Computed values

| Crystal | Space group | Case | Method | Result |
|---|---|---|---|---|
| Au3PoO6 | C2/m | - | HSE06 | calculated band gap 1.0 eV |
| triclinic calcium vanadium oxide Ca₂V₂O₇ | #2 | - | r²SCAN | elastic tensor component C44 26.7 GPa; elastic tensor component C55 52.5 GPa; elastic tensor component C66 35.5 GPa; elastic tensor component C14 1.5 GPa; elastic tensor component C15 -20.2 GPa; elastic tensor component C16 -26.6 GPa |
| tetragonal potassium barium ruthenium oxide K₂BaRuO₄ | #119 | - | HSE06 | calculated minimum direct energy gap 1.59 eV |
| cubic (NH₄)₂TcCl₆ | #225 | - | r²SCAN+rVV10 | E_above_hull 0.0 meV/atom; energy of cohesion 3.37 eV per atom; ρ 2.47 g cm⁻³ |
| orthorhombic Ca₃MgSn₂ intermetallic | #72 | - | r²SCAN | average self-force constant of Ca 56 N/m; average self-force constant of Mg 53 N/m; average self-force constant of Sn 73 N/m |
| rhombohedral HgGaSbS | #160 | - | r²SCAN | ρ 6.383 g cm⁻³; ⟨d_NN⟩ 2.476 angstrom; a-axis lattice constant 4.286 angstrom; unit cell dimension c 20.80 angstrom; mean distance d_avg of the 4 nearest atoms from the S site 2.588 angstrom |
| tetragonal strontium zinc nitride Sr₂ZnN₂ | #139 | native N interstitial | r²SCAN with HSE06 band edges | unpaired-electron count n_unp at a net charge of 0 1; unpaired-electron count n_unp at a net charge of -1 0.00 |
| tetragonal strontium palladium gallium antimonide Sr₂Pd₄GaSb₃ | #115 | - | r²SCAN | plasma frequency ω_p 4.66 eV; rms electron group velocity at E_F 5.91 ×10⁵ m/s; interconnect figure of merit ρλ 14.1 ×10⁻¹⁶ Ω m²; lowest plasma frequency ω_p 3.74 eV; highest plasma frequency ω_p in any direction 5.06 eV; resistivity scaling figure of merit ρλ for the best axis 12.0 ×10⁻¹⁶ Ω m² |